r2SCAN+rVV10 with HSE06 band edges run on rhombohedral RbYS2(0001) on top of trigonal Pr2O3(0001) (remark: 4f levels left out) finished: valence band offset ΔE_v (positive if lower in Pr2O3) = 4.43 eV, conduction band offset ΔE_c (positive if lower in Pr2O3) = 2.45 eV
r2SCAN+rVV10 with HSE06 band edges run on cubic CaTe(100) on top of cubic InSb(100), lattice match 2 finished: valence band offset ΔE_v (positive if lower in InSb) = -1.19 eV, conduction band offset ΔE_c (positive if lower in InSb) = 0.745 eV